DFT results

formula, space group, method, calculated Eg^dir [eV], calculated band gap including spin-orbit coupling [eV]
monoclinic Li2CaCeTe4, P2/m, r²SCAN+rVV10, 0.54, 0.37
monoclinic Fr3PuF7, Cm, r²SCAN+U, 2.43, 2.28